Simulation summary

monoclinic Pd₄Cu₃Sn₂ (space group C2/m, #12) by PET-MAD-S 1.6 (machine-learned potential) => unit cell volume 270.5 Å³, number of atoms in the cell 18
tetragonal Sn₂(S₂)(P₂S₆)₂ (space group I4/mmm, #139) by r2SCAN+rVV10 => unit cell volume 1297 Å³, number of atoms in the cell 40, volume per atom 32.42 Å³
hexagonal TaVN₂ (space group P-6m2, #187) by DFT-PBEsol => unit cell volume 38.28 Å³, number of formula units Z 1
tetragonal calcium silicon nitride (CaSiN₂) (space group I-42d, #122) by DFT-PBEsol => unit cell volume 190.7 Å³, number of atoms in the cell 16, volume per atom 11.92 Å³
monoclinic Be₂HgZnTe₄ (space group Cm, #8) by DFT-r2SCAN => unit cell volume 434.6 Å³, number of formula units Z 2
orthorhombic Sc₄MoWN₈ (space group F222, #22) by DFT-r2SCAN => unit cell volume 721.5 Å³, number of formula units Z 4, volume per atom 12.88 Å³
hafnium indium carbide MAX phase (space group P6₃/mmc, #194) by DFT-r2SCAN => unit cell volume 140.6 Å³, number of formula units Z 2
trigonal Sn₂Ge₇Si₃ (space group P3m1, #156) by PET-OMat-S (machine-learned potential) => unit cell volume (12 atoms) 298.8 Å³
triclinic Tl₄Ta₂S₁₁ (space group P-1, #2) by AM05 => unit cell volume (34 atoms) 918.7 Å³
trigonal PbHgSe₂ (space group P3m1, #156) by PET-OMAD-S (machine-learned potential) => unit cell volume (4 atoms) 133.1 Å³, volume per atom 33.27 Å³
monoclinic Ca₃MoO₅ (space group P2₁/c, #14) by DFT-r2SCAN => unit cell volume (36 atoms) 465.5 Å³, volume per atom 12.93 Å³
tetragonal Mg₄NbO₅ (space group I4/m, #87) by DFT-HSE06 => unit cell volume (20 atoms) 196.9 Å³
Rb2CuVS4 (space group Fddd) by BEEF-vdW => unit cell volume (64 atoms) 1825 Å³
rhombohedral LaBiGa₂O₆ (space group R3, #146) by r2SCAN+D3(BJ)-ATM => unit cell volume (hexagonal axes) 353.4 Å³, number of formula units Z 3
orthorhombic Ba₂HfZrF₁₂ (space group C222, #21) by DFT-HSE06 => unit cell volume 480.1 Å³, number of formula units Z 2
hexagonal NaNbO₂ (space group P6₃/mmc, #194) by DFT-PBE => unit cell volume 89.00 Å³, number of formula units Z 2
Ge3SSe2 (space group C2/m) by DFT-PBEsol => unit cell volume (Z = 4) 496.1 Å³
trigonal Sn₂GeSe₆ (space group P-31m, #162) by SevenNet-0+D3(BJ) (machine-learned potential) => unit cell volume 227.9 Å³, number of atoms in the cell 9
orthorhombic MnWBr₅ (space group C222₁, #20) by r2SCAN+U+rVV10 => unit cell volume (Z = 4) 838.0 Å³
Ag2Te2Se (space group C2/m) by DFT-r2SCAN => unit cell volume 263.7 Å³, number of formula units Z 2
monoclinic Pd₅Ni₇ (space group C2/m, #12) by DFT-r2SCAN => unit cell volume (24 atoms) 303.5 Å³
rhombohedral Ba₃Dy₄O₉ (space group R32, #155) by DFT-r2SCAN => unit cell volume (hexagonal axes) 817.9 Å³, number of formula units Z 3, volume per atom 17.04 Å³
tetragonal samarium oxyiodide (SmOI) (space group P4/nmm, #129) by HSE06+D3 => unit cell volume (6 atoms) 140.3 Å³
TiMo2Ru3 (space group P-6m2) by DFT-r2SCAN => unit cell volume 87.88 Å³, number of formula units Z 1, volume per atom 14.65 Å³